trigonal Ca₂GdO₃ [P3̄m1] | HSE (remark: not the ground state) | magnetic moment per formula unit 7.55 μB
triclinic Au₂F₈Th [P1̄] | r2SCAN+rVV10 | magnetic moment 0.00 μB per formula unit
orthorhombic Cu₄NiPt₃ [Immm] | r²SCAN | magnetic moment 0.00 μB/formula unit
orthorhombic Co₂MgO₃ [Cmc2₁] | r2SCAN+U | total magnetic moment 0.00 μB per formula unit
orthorhombic CuO₆Rh₂ [Pnnm] | r2SCAN+U+rVV10 | total magnetic moment 0.00 μB per formula unit
rhombohedral Co₂CuIn₆Ni₆ [R3̄] | GGA-PBEsol (remark: another spin order may be lower) | total magnetic moment 4.70 μB per formula unit
orthorhombic vanadium diiodide [Pnnm] | r2SCAN+U+rVV10 | total magnetic moment per formula unit 3.0 μB
orthorhombic Co₅Pt₆Si [Cmmm] | EV93 (remark: another spin order may be lower) | magnetic moment 11.43 μB per formula unit